First-principles data

Compound & Space group & System & Functional & Remark & Result \\
\hline
gold tin fluoride (Au$_{2}$SnF$_{8}$) & P-1, no. 2 & electron transport & r2SCAN+SOC & - & Seebeck coefficient (1e+18 cm⁻³ doping, 900 K) -811 uV/K; Seebeck coefficient (1e+19 cm⁻³ doping, 900 K) -614 uV/K; Seebeck coefficient (1e+20 cm⁻³ doping, 900 K) -415 uV/K; Seebeck coefficient (1e+21 cm⁻³ doping, 900 K) -211 uV/K \\
K2NiF4-type C2S & - & holes in the valence band & HSE06+SOC & - & Seebeck coefficient (1e+18 cm⁻³ doping, 900 K) 785 uV/K; Seebeck coefficient (1e+19 cm⁻³ doping, 900 K) 587 uV/K; Seebeck coefficient (1e+20 cm⁻³ doping, 900 K) 390 uV/K; Seebeck coefficient (1e+21 cm⁻³ doping, 900 K) 201 uV/K \\
AgAlSiS$_{4}$ & I-4, no. 82 & electron transport & HSE06+SOC & - & Seebeck coefficient (1e+18 cm⁻³ doping, 900 K) -647 uV/K; Seebeck coefficient (1e+19 cm⁻³ doping, 900 K) -451 uV/K; Seebeck coefficient (1e+20 cm⁻³ doping, 900 K) -271 uV/K; Seebeck coefficient (1e+21 cm⁻³ doping, 900 K) -128 uV/K \\
BaYS$_{2}$F & P4/mmm, no. 123 & holes in the valence band & HSE06+SOC & - & Seebeck coefficient (1e+18 cm⁻³ doping, 900 K) 645 uV/K; Seebeck coefficient (1e+19 cm⁻³ doping, 900 K) 448 uV/K; Seebeck coefficient (1e+20 cm⁻³ doping, 900 K) 261 uV/K; Seebeck coefficient (1e+21 cm⁻³ doping, 900 K) 133 uV/K \\
yttrium oxyorthogermanate (Y$_{2}$GeO$_{5}$) & Pnma, no. 62 & holes in the valence band & HSE06+SOC & - & Seebeck coefficient (1e+18 cm⁻³ doping, 900 K) 814 uV/K; Seebeck coefficient (1e+19 cm⁻³ doping, 900 K) 615 uV/K; Seebeck coefficient (1e+20 cm⁻³ doping, 900 K) 416 uV/K; Seebeck coefficient (1e+21 cm⁻³ doping, 900 K) 214 uV/K \\
yttrium silver oxide (Y$_{3}$AgO$_{6}$) & P-1, no. 2 & electron transport & HSE06+SOC & - & Seebeck coefficient (1e+18 cm⁻³ doping, 900 K) -733 uV/K; Seebeck coefficient (1e+19 cm⁻³ doping, 900 K) -535 uV/K; Seebeck coefficient (1e+20 cm⁻³ doping, 900 K) -338 uV/K; Seebeck coefficient (1e+21 cm⁻³ doping, 900 K) -148 uV/K \\
Cu$_{2}$GeO$_{3}$ & Cc, no. 9 & holes in the valence band & r2SCAN+SOC & The undoped crystal's own electrons and holes change the coefficient by 10 μV/K or more up to 10¹⁸ per cm³ at 300 K, up to 10²⁰ at 600 K and up to 10²¹ at 900 K, and the second set's often at heavier doping and lower temperature too. Those values, of which some even have their sign reversed, hang on the gap, and on giving electrons and holes the same relaxation time. r2SCAN usually makes a gap too narrow. HSE06 gives these bands a gap of 1.53 eV & Seebeck coefficient (1e+18 cm⁻³ doping, 900 K) -199 uV/K; Seebeck coefficient (1e+19 cm⁻³ doping, 900 K) -197 uV/K; Seebeck coefficient (1e+20 cm⁻³ doping, 900 K) -115 uV/K; Seebeck coefficient (1e+21 cm⁻³ doping, 900 K) 202 uV/K \\
yttrium scandium tungsten nitride (YScW$_{2}$N$_{6}$) & C2/c, no. 15 & holes in the valence band & r2SCAN+SOC & - & Seebeck coefficient (1e+18 cm⁻³ doping, 900 K) 726 uV/K; Seebeck coefficient (1e+19 cm⁻³ doping, 900 K) 528 uV/K; Seebeck coefficient (1e+20 cm⁻³ doping, 900 K) 332 uV/K; Seebeck coefficient (1e+21 cm⁻³ doping, 900 K) 155 uV/K \\
Sn$_{3}$Se$_{2}$S$_{2}$ & C2/m, no. 12 & holes in the valence band & r2SCAN+SOC & The undoped crystal's own electrons and holes change the coefficient by 10 μV/K or more up to 10¹⁸ per cm³ at 600 K and up to 10¹⁹ at 900 K, and the second set's often at heavier doping and lower temperature too. Those values, of which some even have their sign reversed, hang on the gap, and on giving electrons and holes the same relaxation time. r2SCAN usually makes a gap too narrow. HSE06 gives these bands a gap of 0.94 eV & Seebeck coefficient (1e+18 cm⁻³ doping, 900 K) -130 uV/K; Seebeck coefficient (1e+19 cm⁻³ doping, 900 K) 322 uV/K; Seebeck coefficient (1e+20 cm⁻³ doping, 900 K) 271 uV/K; Seebeck coefficient (1e+21 cm⁻³ doping, 900 K) 104 uV/K \\
Sr$_{7}$Sn(BO$_{3}$)$_{6}$ & R-3, no. 148 & electron transport & HSE06+SOC & - & Seebeck coefficient (1e+18 cm⁻³ doping, 900 K) -574 uV/K; Seebeck coefficient (1e+19 cm⁻³ doping, 900 K) -376 uV/K; Seebeck coefficient (1e+20 cm⁻³ doping, 900 K) -188 uV/K; Seebeck coefficient (1e+21 cm⁻³ doping, 900 K) -39 uV/K \\
barium hafnium oxide (Ba$_{2}$HfO$_{4}$) & Pbam, no. 55 & electron transport & HSE06+SOC & - & Seebeck coefficient (1e+18 cm⁻³ doping, 900 K) -581 uV/K; Seebeck coefficient (1e+19 cm⁻³ doping, 900 K) -383 uV/K; Seebeck coefficient (1e+20 cm⁻³ doping, 900 K) -195 uV/K; Seebeck coefficient (1e+21 cm⁻³ doping, 900 K) -69 uV/K \\
Na3AgO2 & Ibam & electrons & HSE06+SOC & - & Seebeck coefficient (1e+18 cm⁻³ doping, 900 K) -583 uV/K; Seebeck coefficient (1e+19 cm⁻³ doping, 900 K) -386 uV/K; Seebeck coefficient (1e+20 cm⁻³ doping, 900 K) -197 uV/K \\